Simulation summary

B$_2$Ru$_5$SbSc$_2$ (P4/mbm, tetragonal); r²SCAN; unit cell volume 273.8 Å³; number of formula units Z 2
Fe$_2$Pd (Cmmm, orthorhombic); HISS; unit cell volume 172.8 Å³; number of atoms in the cell 12; volume per atom 14.40 Å³
KBiF4 (R-3m); GGA-PBEsol; unit cell volume (hexagonal axes, 18 atoms) 307.1 Å³
B$_2$C$_4$La (C2/c, monoclinic); r²SCAN; unit cell volume 338.2 Å³; number of formula units Z 4; volume per atom 12.08 Å³